Simulation summary

PET-OMat-S (machine-learned potential) run on Bi2ScFeO6 [R3] finished: unit cell volume (hexagonal axes, 30 atoms) = 404.1 Å³
HSE06 run on cobalt trifluoride (CoF3) [No. 15] finished: unit cell volume = 207.5 Å³, number of atoms in the cell = 16, volume per atom = 12.97 Å³
rev-vdW-DF2 run on beta-MgCl2 [P-3m1] finished: unit cell volume (3 atoms) = 66.37 Å³, volume per atom = 22.12 Å³
r2SCAN run on VNiC (vanadium nickel carbide) [No. 129] finished: unit cell volume (Z = 2) = 58.62 Å³